First-principles data

1. intermetallic TiAu2Sn (space group P4/mmm, No. 123): DFT (PBEsol) mean ρ0 × λ over crystal directions 11.97 10⁻¹⁶ Ω m², ρ0λ within the basal plane 13.95 10⁻¹⁶ Ω m², c-axis resistivity scaling figure of merit (ρ0λ) 9.322 10⁻¹⁶ Ω m², VRH Poisson's ratio 0.360, polycrystalline longitudinal elastic wave velocity vl 3.886 km s⁻¹, transverse wave speed cT in a polycrystalline solid 1.815 km s⁻¹